First-principles data

## Cs₂Zn₃S₄ [No. 72]
GGA-PBE results
volume of the unit cell: 957.6 Å³
number of atoms in the cell: 36
volume per atom: 26.60 Å³

## Sb₂AlP₃ [No. 187]
MACE-MPA-0 (machine-learned potential) results
volume of the unit cell: 153.3 Å³
number of atoms in the cell: 6

## Sc2IrAgAl4 [Pm]
SevenNet-l3i5 (machine-learned potential) results
volume of the unit cell: 141.6 Å³
number of formula units Z: 1
volume per atom: 17.70 Å³

## TiPtCuAl3 [Amm2]
GGA-PBEsol results
volume of the unit cell (Z = 2): 172.3 Å³
volume per atom: 14.35 Å³

## Ag₃Pt₄ [No. 139]
r²SCAN results
volume of the unit cell: 224.8 Å³
number of formula units Z: 2

## SrCu₂P₄ [No. 139]
GGA-PBE results
volume of the unit cell (Z = 2): 263.8 Å³

## SnGe₇ [No. 38]
GFN1-xTB (tight binding) results
volume of the unit cell: 422.3 Å³
number of atoms in the cell: 16

## TaW₃S₇Te [No. 156]
rVV10 results
volume of the unit cell (Z = 1): 238.0 Å³

## PbCdSSe [Pmm2]
PET-OMat-S (machine-learned potential) results
volume of the unit cell: 131.9 Å³
number of formula units Z: 1

## Cu3In [I4/mmm]
GGA-PBEsol results
volume of the unit cell (Z = 2): 108.8 Å³

## CaF₂ (calcium difluoride) [No. 225]
GGA-PBE results
volume of the unit cell: 167.1 Å³
number of atoms in the cell: 12

## Pb₂Zn₂STe₃ [No. 12]
GGA-PBEsol results
volume of the unit cell: 464.5 Å³
number of atoms in the cell: 16

## Hf₃Ta₂Ir₃ [No. 99]
r²SCAN results
volume of the unit cell (8 atoms): 140.4 Å³

## Ba₃YSb₃ [No. 15]
r2SCAN+rVV10 results
volume of the unit cell: 1080 Å³
number of atoms in the cell: 28

## Rh₃Zn [No. 65]
r²SCAN results
volume of the unit cell: 109.0 Å³
number of atoms in the cell: 8

## YMoBO₆ [No. 4]
r²SCAN results
volume of the unit cell: 210.2 Å³
number of atoms in the cell: 18